First-principles data

compound & symmetry & system & functional & remark & result \\
\hline
Mg-Ni-Ir compound MgNi₁₄Ir & Amm2 & - & r2SCAN & - & states at the Fermi level 1.11 per eV per atom \\
Cr₂RuS₅ (chromium ruthenium sulfide) & P-1 & - & r2SCAN+rVV10 & - & magnetic moment 0.07 μB per atom \\
RbLi2MnCl6 & P1 & - & r2SCAN+U+rVV10 & - & magnetisation 0.20 T \\
Ba-Zn-In compound BaZnIn & P-6m2 & - & r2SCAN & - & colour CIELAB (L*) 69; colour CIELAB (a*) 8; colour CIELAB (b*) 3; colour CIELAB (C*) 9 \\
Ni₇Ge₈ (nickel germanide) & P2/m & - & r2SCAN & - & elastic constant (C46) 0.7 GPa \\
Cu₃PSe₂S₂ & Pmn2₁ & Er-on-Cu substitution, site 2a at 0 0.17 0, in the growth that favours it most & r2SCAN with HSE06 band edges & further charges may be stable & formation energy with Fermi level in mid gap 2.87 eV \\
TiIrGe (titanium iridium germanide) & P-6m2 & - & PET-OMat-S (machine-learned potential) & - & formation energy -0.71 eV per atom \\
S₂₆Sb₂₃Se₅₁ glass & - & - & r2SCAN+rVV10 & a learned potential made the glass & harmonic heat capacity (100 K) 0.226 J/(g K); harmonic heat capacity (150 K) 0.267 J/(g K); harmonic heat capacity (200 K) 0.288 J/(g K); harmonic heat capacity (250 K) 0.300 J/(g K); harmonic heat capacity (300 K) 0.307 J/(g K); harmonic heat capacity (400 K) 0.315 J/(g K) \\